First-principles data

r²SCAN predicts that La2SnO2 (I4/mmm) has a volume of the conventional unit cell of 239.4 Å³ and a number of formula units Z of 2.